Calculated properties

formula; symmetry; case; theory; remark; result
C₆H₅N₅; Cc, No. 9; -; r²SCAN+rVV10 shifted to the HSE06 gap; -; "refractive index in the long-wavelength limit 1.88; high-frequency relative permittivity 3.55; refractive index at 589 nm 1.96; static electronic birefringence 0.546; optical anisotropy Δn (589 nm) 0.626; νd 15"
Cd3Hg2Zn3S8; P3m1; -2% biaxial strain in the (0001) plane; PBEsol; without LO-TO splitting; ω_max(Γ) 342 cm-1
Ba₃LaRh₂O₉; P-3m1, No. 164; -; HSE06; -; theoretical min. direct gap 0.72 eV
CaIn₅Ga; P4/mmm, No. 123; -; r²SCAN; -; "interband part of Im ε(ω) at a photon energy of 0.5 eV 113; interband part of Im ε(ω) at a photon energy of 0.75 eV 65; interband part of Im ε(ω) at a photon energy of 1 eV 47; interband part of Im ε(ω) at a photon energy of 1.25 eV 39; interband part of Im ε(ω) at a photon energy of 1.5 eV 32; interband part of Im ε(ω) at a photon energy of 2 eV 22"
C6H6KNaO7; P-1; -; r²SCAN; -; Eg (r2SCAN, no SOC) 5.17 eV
SrCa₃Ru₄O₁₂; Pm, No. 6; -; r²SCAN; -; 46 component of the elastic stiffness tensor in Voigt notation -1.5 GPa
Hg2ZnSSe2; Cm; -; LDA; -; atomic volume 24.8 Å^3/atom
KAgUSe₃; Cmcm, No. 63; -; r²SCAN+rVV10; -; "hole eff. mass (a direction) 0.76 m_0; effective hole mass along the crystallographic c axis 2.4 m_0; effective hole mass parallel to b 8.0 m_0"